DFT results

- Ba3Lu4O9 (R3): mBEEF volume of the conventional unit cell (hexagonal axes) 784.3 Å³, number of atoms in the cell 48